DFT results

Within r2SCAN+U, Sr4Cu2O7 in P21/c is found to have a total spin moment of 0.00 μB/formula unit.
Within DFT-r2SCAN, the strontium iron gold sulfide Sr2FeAuS4 in No. 123 is found to have a total spin moment of 0.00 μB/formula unit.